Compound	Symmetry	Functional	Remark	Result
Cd<sub>2</sub>MoO<sub>4</sub>(SeO<sub>3</sub>)	P2<sub>1</sub>, monoclinic	DFT-HSE06	-	net magnetisation per formula unit 0.00 μ_B
MnRhZnGa	F-43m, cubic	DFT-r2SCAN	-	magnetic moment 3.75 μB/formula unit
AuRhF<sub>5</sub>	C2/c, monoclinic	DFT-r2SCAN	-	net magnetic moment 1.00 μB per formula unit
Ba2PCl	R-3m	r2SCAN+rVV10	-	net magnetisation per formula unit 0.00 μ_B
CsAg<sub>2</sub>PS<sub>4</sub>	C2/c, monoclinic	r2SCAN+rVV10	-	net magnetisation 0.00 μB per formula unit
SrSnTeO6	P312	DFT-HSE06	-	magnetic moment 0.00 μB/formula unit
Li<sub>2</sub>MnN<sub>3</sub>	Cmc2<sub>1</sub>, orthorhombic	DFT-r2SCAN	-	total magnetic moment 0.00 μB per formula unit
Ca8Mn15NiSb16	Cm	r2SCAN+rVV10	the magnetic order is undecided	net magnetisation 5.73 μB per formula unit
Cd<sub>2</sub>Re<sub>2</sub>O<sub>7</sub>	Fd-3m, cubic	HSEsol	-	magnetic moment 4.00 μB/formula unit
AgCd3	P-6m2	DFT-r2SCAN	-	net moment per formula unit 0.00 μB
Cu6HfO8	Fm-3m	r2SCAN+U	-	total magnetic moment per formula unit 0.00 μB
VZn<sub>3</sub>	Fm-3m, cubic	DFT (LDA)	another spin order may be lower	total magnetic moment 1.99 μB/formula unit
BaPt<sub>2</sub>Sb<sub>2</sub>	P4/nmm, tetragonal	DFT-r2SCAN	-	net moment per formula unit 0.00 μB
CdMnS<sub>2</sub>	Cm, monoclinic	DFT-r2SCAN	-	total spin moment 0.00 μB per formula unit
gold monosulfide (AuS)	C2/m, monoclinic	optB86b-vdW	-	magnetic moment 0.00 μB/formula unit
Gd2CBr2	P-3m1	r2SCAN+rVV10	the magnetic order is undecided	magnetic moment 14.0 μB/formula unit
Zr<sub>4</sub>Pt<sub>13</sub>Au<sub>3</sub>	P-3m1, trigonal	DFT-PBEsol	-	magnetic moment 0.00 μB per formula unit
K<sub>2</sub>Ba<sub>2</sub>Ni<sub>3</sub>TeO<sub>12</sub>	P-3m1, trigonal	r2SCAN+U	-	total spin moment 0.00 μB per formula unit
NiCr<sub>3</sub>(SO<sub>4</sub>)<sub>6</sub>	R3, rhombohedral	DFT-r2SCAN	-	magnetic moment 6.00 μB/formula unit
Zr<sub>2</sub>B<sub>2</sub>H<sub>3</sub>	R-3m, rhombohedral	DFT-PBE	-	net moment per formula unit 0.00 μB
LuMn5Bi6	P-3m1	DFT-r2SCAN	the magnetic order is undecided	total magnetic moment 21.1 μB per formula unit
FeNi<sub>2</sub>Au	P-1, triclinic	DFT-r2SCAN	the magnetic order is undecided	total spin moment per formula unit 4.5 μB
V<sub>2</sub>Fe	P-3m1, trigonal	DFT-r2SCAN	-	total spin moment 0.59 μB per formula unit
MoIr3Mn2	C2/m	DFT-r2SCAN	not the ground state; doubtful: a reported test of magnetic order or of stability may not show what is said of it	magnetic moment 5.68 μB per formula unit
BaCaBe4P4	Cmmm	DFT-r2SCAN	-	magnetic moment 0.00 μB/formula unit
iron orthovanadate (FeVO<sub>4</sub>)	F222, orthorhombic	DFT-PBEsol	-	magnetic moment per formula unit 0.00 μB
MnNiZn<sub>2</sub>	Fm-3m, cubic	DFT-r2SCAN	-	magnetic moment 3.81 μB/formula unit
LaPt<sub>3</sub>B	P4mm, tetragonal	DFT-r2SCAN	-	magnetic moment per formula unit 0.00 μB
Tl2CoCrF7	Imma	DFT-r2SCAN	another spin order may be lower	magnetic moment 3.00 μB/formula unit
WV<sub>2</sub>S<sub>4</sub>Se<sub>2</sub>	P3m1, trigonal	r2SCAN+D3(BJ)	-	magnetic moment 1.94 μB/formula unit
Li<sub>2</sub>CuRe<sub>3</sub>O<sub>12</sub>	P-1, triclinic	DFT-r2SCAN	-	net moment per formula unit 0.00 μB
TlAgS	Pnma	optB86b-vdW	-	magnetic moment 0.00 μB/formula unit